DFT results

With hybrid DFT (HSE06), we obtain for the Sr–Ta complex (Sr_Hf–Ta_Hf) in ferroelectric orthorhombic hafnium(IV) oxide (remark: the host may rearrange around Sr_Hf–Ta_Hf(+1)) a metastable ε(0/+1) − Ev of 1.20 eV and a metastable Ec − ε(0/+1) of 4.89 eV.